First-principles data

According to DFT-PBEsol, a (110) film of Zr4FeAg (thickness t ≈ 9 Å) has a vacuum work function of 3.27 eV.

At the DFT-r2SCAN level, monoclinic PdSc6Se3S2 (No. 12) shows an enthalpy of formation of -1.73 eV per atom.

According to DFT-r2SCAN, tetragonal ReGaSi (No. 129) has a vibrational contribution to the free energy at 50 K of 44 meV per atom, a vibrational contribution to the free energy at 100 K of 42 meV per atom, a vibrational contribution to the free energy at 200 K of 29 meV per atom, a vibrational contribution to the free energy at 298 K of 7 meV per atom, a vibrational contribution to the free energy at 600 K of -102 meV per atom and a vibrational contribution to the free energy at 1000 K of -304 meV per atom.

At the DFT-r2SCAN level, trigonal Ba2NF (No. 164) shows an unsigned quadrupole coupling constant (QCC) of N of 0.229 MHz, a frequency of the uppermost N NQR line of 0.172 MHz, an EFG tensor eigenvalue Vzz for F of -0.54 ×10²¹ V/m² and a F-site field-gradient asymmetry parameter of 0.00.

At the r2SCAN+rVV10 level, AgInAl4Se8 (C2) shows a Pugh's ratio B/G of 1.98, a longitudinal wave speed cL of 3.90 km/s, a transverse elastic wave velocity vt of 2.14 km/s, an average sound velocity of 2.39 km/s, a Debye temperature TD of 242 K and a minimum phonon thermal conductivity of 0.53 W/mK.

At the DFT-r2SCAN level, Hf3PdPt2ZnIn2 (Amm2) shows a D(EF) with spin-orbit interaction of 0.22 per eV per atom.

According to HSEsol, Heusler Ru2TiSi has a volume of 12.8 Å³/atom.

At the DFT-r2SCAN level, monoclinic SrH2Te2O8 (No. 14) shows a calculated density of 4.95 g cm⁻³, a ΔE vs. competing phases of -3 meV per atom and a cohesive energy Ec of 4.04 eV per atom.

According to DFT-r2SCAN, a (110) slab of tetragonal Rh5Zn4Si (No. 123) (6.2 Å slab) has a mean NN distance of 2.509 Å, a z_max − z_min of the slab's atomic positions of 4.341 Å and a shortest interatomic contact of 2.399 Å.

According to r2SCAN+rVV10 with HSE06 band edges, I4/mcm Ba3TiS5(001) on C2/m Ga2O3(100) has a VBM of Ba3TiS5 relative to Ga2O3 of 3.38 eV and a CBM of Ba3TiS5 relative to Ga2O3 of 1.42 eV.

According to r2SCAN+rVV10, monoclinic SnNbF7 (No. 11) has an average atomic basin volume of tin from Bader analysis of 18.9 Å³, an average atomic basin volume of niobium from Bader analysis of 8.5 Å³ and an average atomic basin volume of fluorine from Bader analysis of 13.1 Å³.

At the DFT-r2SCAN level, orthorhombic TaVIrPt (No. 47) shows a frequency of the uppermost Ta NQR line of 67.6 MHz and an EFG tensor eigenvalue Vzz for V of 0.42 ×10²¹ V/m².

At the DFT (LDA) level, orthorhombic Ti2N2O (No. 36) (remark: without LO-TO splitting) shows a highest-frequency Γ mode without LO–TO splitting of 888 cm-1.

At the DFT-r2SCAN level, tetragonal AgAu14Bi (No. 123) shows an interband contribution to ε2 at 0.5 eV of 133, an interband contribution to ε2 at 0.75 eV of 70, an interband contribution to ε2 at 1 eV of 44, an interband contribution to ε2 at 1.25 eV of 26, an interband contribution to ε2 at 1.5 eV of 15 and an interband contribution to ε2 at 2 eV of 8.3.

According to r2SCAN with HSE06 band edges, the point defect Ca_Y in Gd2S3-type yttrium(III) oxide (4c site (0.18, 0.25, 0.2)) has a FWHM at 300 K of the luminescence from electron capture by a centre of charge 0 of 0.74 eV.

According to DFT-r2SCAN, Ca2PtGe (P21/m) has an EFG tensor eigenvalue Vzz for Ge of 3.12 ×10²¹ V/m², an unsigned quadrupole coupling constant (QCC) of Ge of 14.8 MHz and a frequency of the uppermost Ge NQR line of 2.36 MHz.